Within EV93, NbPt2Se4Te2 in Cm (-0.5% uniaxial strain along [010]) is found to have a density of electronic states g(E) within roughly 0.2 eV on either side of the Fermi level of 0.465 states/eV per atom.
LiIrS2 in R-3m was studied in vdW-DF3-opt1, where its ΔHf equals -0.82 eV/atom.
Ba2Fe13O22 in Cmce was studied in PBEsol+DMFT, where its largest screened d-shell local moment in the paramagnetic phase equals 4.714 μB and its highest instantaneous on-site magnetic moment of the d electrons equals 4.740 μB.
Within r2SCAN, RbAg2VO4 in I-42m is found to have a Vzz(V) of -1.05 ×10²¹ V/m², a quadrupole asymmetry parameter for vanadium of 0.00, a magnitude of CQ(V) of 1.32 MHz, a V NQR frequency ν_NQR (highest line) of 0.282 MHz, a Vzz(O) of -3.49 ×10²¹ V/m² and a quadrupole asymmetry parameter for oxygen of 0.53.
LaMn2Si2 in Imma was studied in r2SCAN, where its nearest-neighbour spacing d(Si–Si) equals 2.41 Å, its distance between the nearest manganese and silicon atoms equals 2.52 Å and its distance between the nearest lanthanum and silicon atoms equals 3.17 Å.
Within CHGNet 0.3.0 (machine-learned potential), BaPt2Zn2 in I4/mmm (at 1 GPa) is found to have a lowest zone-center optical phonon frequency (negative if imaginary) of 29.10 1/cm.
Within r2SCAN+D3(BJ), a nanosheet of TaWReS6 in Cm (3 layers) is found to have an energy of cleavage of 0.48 J/m².
Within r2SCAN+rVV10, a film of Tb(0001) on Zn2SnO4(101) [spinel (111)] is found to have a minimum distance across the interface d_min of 2.14 Å and an interfacial dipole of 0.503 eV.
Within MACE-MPA-0 (machine-learned potential), ordered Sc0.25In0.5Ga0.25N in Cm is found to have a volume of 11.8 Å3/atom.
Within HSE06 + spin-orbit coupling, BaRh2Si9 in C2/c is found to have a Seebeck coefficient S (undoped, DOS scattering, 300 K) of 252 μV/K, a Seebeck coefficient S (undoped, DOS scattering, 600 K) of 14 μV/K and a Seebeck coefficient S (undoped, DOS scattering, 900 K) of -64 μV/K.
Pd2CuAg in P4/mmm was studied in r2SCAN, where its stiffness matrix element C11 equals 200 GPa, its stiffness matrix element C12 equals 109 GPa, its stiffness matrix element C13 equals 148 GPa, its stiffness matrix element C33 equals 169 GPa, its stiffness matrix element C44 equals 80.1 GPa and its stiffness matrix element C66 equals 45.3 GPa.
Within LDA, the TiVSn(001) surface in I4/mmm (21.4 Å film) is found to have a density of electronic states g(E) within roughly 0.2 eV on either side of the Fermi level of 0.718 states/eV per atom.